Computed values

NbSrKPO₆ (F4̄3m, #216) by r²SCAN → unit-cell volume 435.1 Å³, number of atoms in the cell 40
NdInF6 (Imma) by PBE → unit cell volume 841.0 Å³, number of atoms in the cell 32, volume per atom 26.28 Å³
GaIn₃IrSr (Pmma, #51) by r²SCAN → conventional cell volume (Z = 2) 274.1 Å³
WTi₄Hf (Cmmm, #65) by r²SCAN-L → volume of the conventional unit cell (12 atoms) 215.5 Å³
LaZr5Al4 (P4/mmm) by PET-OMat-S (machine-learned potential) → cell volume (10 atoms) 211.1 Å³
beta-ZnP2 (P21/c) by r²SCAN → cell volume V (Z = 8) 470.9 Å³, volume per atom 19.62 Å³
Pd₃V (P4/mmm, #123) by r²SCAN+SOC → cell volume (Z = 1) 57.55 Å³
Ag2SiSe3 (Cc) by HSEsol → cell volume V (Z = 4) 553.7 Å³, volume per atom 23.07 Å³